crystal & symmetry & theory & mean distance from the Pt site to its 12 nearest neighbours [Å] \\
\hline
monoclinic Cu4Pt intermetallic & C2/m, #12 & DFT (r2SCAN) & 2.603 \\